Compound & Symmetry & System & observed & Theory & Remark & Result \\
\hline
hcp Ru & P63/mmc & +0.75% uniaxial strain along [11-20] & unstrained Ru (P63/mmc): Sommerfeld coefficient = 3 mJ/(mol K²) & PBEsol+DMFT & - & γel 2.209 mJ/(mol K²) \\
La₂Rh₄BiAs₃ & P-4m2, tetragonal & - & - & r²SCAN & - & hull distance 100 meV/atom; cohesive energy per atom 4.94 eV per atom; electronic DOS g(EF) 0.63 per eV per atom; bare linear specific-heat coefficient γb 14.9 mJ/(mol K²); crystal density 9.45 g/cm3; ΔEf with SOC -0.876 eV per atom \\
NpAm₄O₁₀ & I4/mmm, tetragonal & - & - & r²SCAN & - & hull distance 13 meV/atom; cohesive energy per atom 6.02 eV per atom; electronic DOS g(EF) 0.62 per eV per atom; bare linear specific-heat coefficient γb 21.9 mJ/(mol K²); crystal density 11.65 g/cm3; ΔEf with SOC -3.320 eV per atom \\
glassy Ge–Sb–Se (23 at.% Ge, 18 at.% Sb and 59 at.% Se) & - & - & - & r²SCAN+rVV10 & a learned potential made the glass & vibrational entropy S_vib at 300 K 5.06 k_B per atom; zero-point vibrational energy 25.1 meV/atom \\